Computed values

With GGA-PBE, we obtain for cubic perovskite CsCdF3 (+1% equibiaxial strain in (111)) an εs of 10. Calculations on TlBiSiTe4 (I222) with r2SCAN meta-GGA yield an E_f of -0.2 eV/atom.